DFT results

Q: What does r2SCAN+U give for PuY3Rb4O8 [No. 166]?
A: The unit cell volume (hexagonal axes) is 838.6 Å³ and the number of formula units Z is 3.

Task: estimate the r²SCAN result for Nb2HfSc3P6 [No. 12].
Answer: unit cell volume 422.2 Å³ and number of formula units Z 2

Task: estimate the DFT-LDA result for NbCoSi [F-43m].
Answer: unit cell volume 169.3 Å³, number of formula units Z 4 and volume per atom 14.11 Å³

Task: estimate the HSE result for InY3O [No. 221].
Answer: unit cell volume (Z = 1) 108.3 Å³

Task: estimate the r²SCAN result for Al2Tl2P2SbAs [No. 6].
Answer: unit cell volume 211.5 Å³ and number of formula units Z 1

Task: estimate the r2SCAN+rVV10 result for Fe3Rb2Te4 [No. 72].
Answer: unit cell volume 1087 Å³, number of formula units Z 4 and volume per atom 30.20 Å³

Q: What does r²SCAN give for Ga2Ag2STe3 [No. 1]?
A: The unit cell volume is 224.8 Å³ and the number of formula units Z is 1.

Task: estimate the GGA-PBEsol result for ZrTiSiGe [Pmmm].
Answer: unit cell volume 131.9 Å³ and number of atoms in the cell 8

Task: estimate the r²SCAN result for Sn2Tc [No. 87].
Answer: unit cell volume 240.0 Å³ and number of atoms in the cell 12

Q: What does GGA-PBEsol give for In2AlNAs2 [P3m1]?
A: The unit cell volume (6 atoms) is 132.7 Å³ and the volume per atom is 22.11 Å³.

Task: estimate the SevenNet-0 (machine-learned potential) result for Co8Rh [No. 139].
Answer: unit cell volume 201.6 Å³ and number of atoms in the cell 18

Task: estimate the r²SCAN result for W2IrRhY2O12 [No. 7].
Answer: unit cell volume (Z = 2) 424.4 Å³